Computed values

With r2SCAN+D3(BJ), we obtain for Vac$_{Ag}^{0}$ (12-fold site) in orthorhombic Al$_2$CuAgTi$_2$ (Amm2) (36 atoms/cell) a mean density of states in a window of roughly ±0.4 eV centred on E$_F$ of 0.533 states/eV per atom, a DOS spin polarization near E$_F$ of -1.76 %, a net μ$_{spin}$ per cell of 16.63 μ_B and a largest single-site spin moment (m$_{max}$) of 1.323 μ_B.

Calculations on 1L-Mo$_x$W$_{1-x}$S$_2$ (x = 0.5)/1L-WSSe with r2SCAN+rVV10 with HSE06 band edges (remark: this method failed a lab check: barrier for holes) yield a hole barrier from WSSe into Mo$_{0.5}$W$_{0.5}$S$_2$ of 0.796 eV.

Calculations on a film of crystalline V$_3$TiN$_4$ on a-ZrO$_2$ with r²SCAN (remark: a learned potential made the glass; this method failed its lab check) yield an EWF of 3.710 eV.

With r2SCAN+rVV10, we obtain for rhombohedral Cd$_4$MgTe$_5$ (R3m) (temperature: 300 K) a cubic anharmonic force as a percentage of the harmonic force at classical thermal displacements of 24, a percent 4-phonon contribution to τ⁻¹ of heat-carrying phonons of 29 and a percentage of lattice thermal conductivity from wave-like tunnelling of 2.

Calculations on the (10$\bar{1}$0) surface plane of covellite CuS with r²SCAN yield a WF of 5.2 eV.

Calculations on orthorhombic NbWC$_2$ (Pmm2) (lattice parameters set to WMoC$_2$ values) with WC yield a mean density of states in a window of roughly ±0.2 eV centred on E$_F$ of 0.586 states/eV per atom and an average v$_F$ of 3.901 10⁵ m/s.

With r²SCAN, we obtain for orthorhombic In$_3$Au$_2$PtScY$_2$ (Amm2) a 4d-projected electron count per Y site in the occupied bands of 2.1, a centre of gravity of the occupied Y 4d states with respect to the Fermi energy of -2.48 eV, a 3d-projected electron count per Sc site in the occupied bands of 1.7, a centre of gravity of the occupied Sc 3d states with respect to the Fermi energy of -1.93 eV, a 5d-projected electron count per Pt site in the occupied bands of 9.0 and a centre of gravity of the occupied Pt 5d states with respect to the Fermi energy of -3.48 eV.

With PBEsol, we obtain for BaCaAsF (P4/nmm) a minimum optical phonon frequency ω$_{min}$ at the Γ point (imaginary modes negative) of 41.84 1/cm.

Calculations on monoclinic Pd$_2$CaBa$_3$ (C2/m) with r2SCAN+rVV10 yield a plasma frequency of 1.71 eV, an rms Fermi velocity ⟨v_F²⟩^(1/2) of 3.26 ×10⁵ m/s, a ρ$_0$ × λ of 58.2 ×10⁻¹⁶ Ω m², a minimum plasma frequency of 1.58 eV, a maximum Drude plasma frequency of 1.81 eV and an electrical resistivity times electron mean free path (ρ·λ) for transport along the best axis of 55.3 ×10⁻¹⁶ Ω m².

With MACE-MPA-0 (machine-learned potential), we obtain for monoclinic TiCaN$_2$O$_8$ (C2/m) a bulk modulus K of 97 GPa.

Calculations on monoclinic PuCuBaO$_5$ (C2/c) with r²SCAN yield a formation energy of -2.3 eV atom⁻¹.

With SevenNet-l3i5 (machine-learned potential), we obtain for NiCu3Al (I4mm) (remark: without LO-TO splitting) a highest optical phonon frequency at Γ of 280 1/cm.

Calculations on amorphous 61.4ZrO$_2$–13.6Ta$_2$O$_5$–25TiO$_2$ (mol%) with r2SCAN+rVV10 (remark: a learned potential made the glass) yield a c$_v$ (harmonic, 100 K) of 0.165 J/g·K, a c$_v$ (harmonic, 150 K) of 0.256 J/g·K, a c$_v$ (harmonic, 200 K) of 0.328 J/g·K, a c$_v$ (harmonic, 250 K) of 0.381 J/g·K, a c$_v$ (harmonic, 300 K) of 0.421 J/g·K and a c$_v$ (harmonic, 400 K) of 0.471 J/g·K.

With HISS, we obtain for triclinic C$_{10}$H$_8$N$_2$S (P$\bar{1}$) (at p = 4.5 GPa) a conduction-band effective mass of 2.16 m_0.

Calculations on the (312) surface plane of tetragonal Be$_3$Ru$_4$Si (P4/mmm) with r²SCAN yield a γ$_{surf}$ of 2.7 J/m2.

With r²SCAN, we obtain for rhombohedral Cr$_2$Se$_3$ (R$\bar{3}$) a worst-axis ρ$_{0λ}$ of 937 ×10⁻¹⁶ Ω m² and a spin polarization P of the electric current of 100 %.